Calculated properties

With hybrid DFT (HSE06), we obtain for tetragonal CaZn2GaSi (I4mm) an energy of formation of -0.35 eV/atom.

With DFT-PBEsol, we obtain for rhombohedral CdRhF6 (R-3) (at the lattice parameters of HgRhF6) a density of states within about 0.2 eV of the Fermi level of 0.856 states/eV per atom, a spin polarisation near the Fermi level of -97.27 % and a largest spin moment on one atom of 0.582 μB.